Formula & Space group & Functional & Result \\
\hline
AcPa2NpO8 & I-4m2 & r2SCAN shifted to the HSE06 gap & RI at 589 nm (polarization ⊥ c) 1.71; index of refraction for c-polarized light (589 nm) 1.81 \\
CrV2Se4S2 & P3m1 & r2SCAN+rVV10 & magnetic moment per atom 0.01 μB per atom \\